β-trisilicon tetranitride, vacancy–oxygen defect pair (V(Si)–Oᵢ); PBE0 (remark: the host may rearrange around v_Si–O_i(-5); v_Si–O_i(-5) may not be converged; v_Si–O_i can rearrange into a lower defect; v_Si can rearrange into a lower defect; the host may rearrange around O_i(-2)); binding energy of the complex (positive means attraction) for (V(Si)-Oᵢ)⁵⁻ formed from V(Si)³⁻ + Oᵢ²⁻: -1.02 eV
Y₂CuAuAl₆ in P4mm; DFT-r2SCAN; R(450 nm): 56 %; R(550 nm): 58 %; R(633 nm): 59 %; R(650 nm): 59 %
BaNiCuSb₂ in I-4m2; DFT-r2SCAN; Bader volume averaged over Ba sites: 26.3 Å3; Bader volume averaged over Ni sites: 16.5 Å3; Bader volume averaged over Cu sites: 15.8 Å3; Bader volume averaged over Sb sites: 29.0 Å3
Zr₂FeIr in P4/mmm; DFT-r2SCAN; L*: 76; CIE a*: 0.00; yellowness (b*): 2; C* value in CIELAB color space: 2
hafnium zirconate in P2₁; DFT-r2SCAN (remark: signs depend on the cell's orientation); piezo constant e34: -0.30 C/m2; piezo constant e36: 0.03 C/m2
LiAsTeO₆ in P-31c; DFT-r2SCAN; volume: 11 Å3/atom
LiZrIrSi in F-43m; DFT-r2SCAN; m_h* (harmonic average over directions): 0.652 mₑ
MgZn₇O₈ in Cm, nitrogen replacing oxygen, position 2a, x/a = 0.28, y/b = 0, z/c = 0.67; DFT-HSE06; acceptor ionization energy (0/-): 1.51 eV; acceptor level (0/-) below E_c: 1.31 eV
zinc(II) selenide; DFT-HSE06; theoretical E_g: 2.4 eV [measured: band gap = 2.67 eV (300 K, direct)]
magnesium sulphite in P2₁/c; DFT-r2SCAN; volume: 12 Å3/atom
Na₂Ti₂As₂O in I4/mmm; BLYP; longitudinal sound velocity: 5.17 km/s; transverse acoustic velocity: 2.98 km/s; T_D: 363 K
AACH in Pnma, electrons; r2SCAN+SOC; thermoelectric power (TEP) at 900 K with doping of 1e+18 per cubic centimetre: -604 μV K⁻¹; thermoelectric power (TEP) at 900 K with doping of 1e+19 per cubic centimetre: -407 μV K⁻¹; thermoelectric power (TEP) at 900 K with doping of 1e+20 per cubic centimetre: -222 μV K⁻¹; thermoelectric power (TEP) at 900 K with doping of 1e+21 per cubic centimetre: -90 μV K⁻¹